Computed values

Within DFT (r2SCAN), monoclinic GaAl2As3 (Cc) is found to have a strongest Raman line of 252 cm-1, a strongest Raman line percent of area of 13, a strongest Raman line efficiency of 180 ×10⁻⁹ per cm per sr, a total Raman efficiency of 1400 ×10⁻⁹ per cm per sr and a mean electronic permittivity of 9.15. Within r²SCAN+rVV10, the (130) surface of post-perovskite CaPtO3 is found to have a surface semilocal electron affinity of 2.69 eV and a surface semilocal ionisation energy of 4.37 eV. Within r²SCAN with spin–orbit coupling, hexagonal Sc2O2Se (P63/mmc) is found to have a undoped Seebeck coefficient (900 K) of 50 μV/K. triclinic LaBi7Ti6O24 (P1) was studied in DFT (r2SCAN), where its nearest neighbours (Ti–O) equals 1.75 Å, its nearest neighbours (Bi–O) equals 2.19 Å and its nearest neighbours (La–O) equals 2.47 Å. Within DFT (r2SCAN), cubic BaAu (Fm-3m) is found to have an electrons per atom (filled shells, Ba 5p) of 6.0, a band centre from the Fermi level (filled shells, Ba 5p) of -14.27 eV, an electrons per atom (filled shells, Au 5d) of 9.9 and a band centre from the Fermi level (filled shells, Au 5d) of -4.69 eV. Within DFT-PBEsol, tetragonal K2SiBr6 (I4/m) is found to have a static dielectric constant of 7.7. orthorhombic TaRhCu (Imm2) was studied in DFT (r2SCAN), where its states at Fermi level with spin-orbit coupling equals 0.57 per eV per atom and its cohesive energy with spin-orbit coupling equals 5.89 eV/atom. spinel cadmium chromium selenide (Fd-3m) (geometry: r2SCAN) was studied in hybrid DFT (HSE06), where its calculated band gap equals 1.30 eV. Experimentally, CdCr2Se4 (Fd-3m) has an optical gap of 1.32 eV (spinel, absorption edge). orthorhombic Ti6CrIr5 (Cmmm) was studied in DFT (r2SCAN), where its interband ε2 (3 eV) equals 19 and its interband ε2 (5 eV) equals 14. Within r²SCAN+rVV10 with HSE06 band edges, the La_{Ca} defect in rhombohedral Ca8AsP3I4 (R-3m) (Wyckoff position 6c at (0, 0, 0.27), growth conditions giving the defect its lowest formation energy) (remark: further charges may be stable) is found to have a formation energy with Fermi level in mid gap of -0.31 eV. monoclinic RbNaAg4Au2S4 (C2/m) was studied in BLYP, where its elastic Debye temperature equals 97.51 K. LaAg2O4 (I41/a) was studied in DFT (r2SCAN), where its electrons per atom (filled shells, La 5d) equals 1.1, its band centre from the valence band top (filled shells, La 5d) equals -3.48 eV, its electrons per atom (filled shells, La 4f) equals 0.2, its band centre from the valence band top (filled shells, La 4f) equals -2.45 eV, its electrons per atom (filled shells, Ag 4d) equals 9.2 and its band centre from the valence band top (filled shells, Ag 4d) equals -4.40 eV. Within r²SCAN+U, orthorhombic Ba4CaMo3O12 (Immm) is found to have a field gradient Vzz (Ba) of 4.39 ×10²¹ V/m², a field gradient's asymmetry (Ba) of 0.52, a quadrupole coupling size (Ba) of 25.0 MHz, a highest NQR line (Ba) of 13.1 MHz, a field gradient Vzz (Ca) of -2.47 ×10²¹ V/m² and a field gradient's asymmetry (Ca) of 0.50. Within HSE06, on the structure from r²SCANh, of the electrons alone, at long wavelengths, rhombohedral ZnTa2O6 (zinc tantalate) (R3) is found to have a refractive index in HSE06 of 2.132 and a birefringence in HSE06 of 0.018. Within r²SCAN with HSE06 band edges, the V_{O} defect in CaFe2O4-type strontium scandate (Wyckoff position 4c at (0.07, 0.25, 0.57), growth conditions giving the defect its lowest formation energy) (remark: further charges may be stable) is found to have a formation energy with Fermi level at valence band top (charge +2) of -6.33 eV, a formation energy with Fermi level at valence band top (charge +1) of -3.26 eV and a formation energy with Fermi level at valence band top (charge 0) of 0.81 eV. Within a dielectric-dependent hybrid with spin–orbit coupling, the CaZr0.75Ti0.25O3–yttrium scandate heterointerface grown on SrTiO3(001) (remark: this method failed a lab check: barrier for electrons) is found to have an electron barrier from the first layer into the second of 2.070 eV.